First-principles data

At the LDA level, monoclinic Br6GeMn2 (C2/m, monoclinic) (remark: another spin order may be lower) shows a magnetic moment of 10.00 μB/formula unit.
According to r²SCAN+rVV10, hexagonal InPdZr (P-62m, hexagonal) has a total magnetic moment of 0.00 μB per formula unit.
At the LDA level, triclinic Cl3CoCuI (P1, triclinic) (remark: another spin order may be lower) shows a magnetic moment per formula unit of 3.97 μB.
According to r²SCAN+rVV10, NbSBr3 (C2) has a magnetic moment per formula unit of 0.00 μB.
At the r²SCAN level, hexagonal AlFe6GaSi4 (P6/mmm, hexagonal) (remark: another spin order may be lower) shows a net moment of 9.75 μB per formula unit.
According to r²SCAN+rVV10, Tl3CrSn2Se6 (C2/m) has a magnetic moment of 2.03 μB/formula unit.
At the PBE level, monoclinic HfSe4V (C2/m, monoclinic) shows a total magnetic moment of 1.15 μB/formula unit.
According to r²SCAN, monoclinic NaNiS4U (P21/m, monoclinic) has a total magnetic moment of 0.00 μB/formula unit.
According to r²SCAN+rVV10, Nb2O3F3 (I213) has a net moment of 1.00 μB per formula unit.
At the r²SCAN+rVV10 level, Li2SnS3 (C2/m) shows a net moment per formula unit of 0.00 μB.
According to PBEsol, hexagonal Fe3Ge2Zn (P6/mmm, hexagonal) (remark: other calculations of this phase find no net moment) has a magnetic moment of 4.73 μB per formula unit.
At the r²SCAN level, monoclinic Cr4CsFeSe8 (C2/m, monoclinic) (remark: the magnetic order is undecided) shows a magnetic moment per formula unit of 0.00 μB.